DFT results

| Crystal | Symmetry | Method | Result |
|---|---|---|---|
| Cr2ScTe4 | C2/m, monoclinic | r2SCAN+rVV10 | magnetic moment at the Sc site 0.18 μ_B; magnetic moment at the Cr site 3.43 μ_B |
| Y7IrS5 | Cmc21 | r2SCAN | magnetic moment at the Ir site 0.03 μ_B |
| Ga2Pt2Mn | Pmmn, orthorhombic | r2SCAN | magnetic moment at the Mn site 4.02 μ_B |
| FeMnSrC2 | I-4m2, tetragonal | r2SCAN | magnetic moment at the Sr site 0.04 μ_B; magnetic moment at the Mn site 2.29 μ_B; magnetic moment at the Fe site -1.41 μ_B; magnetic moment at the C site -0.09 μ_B |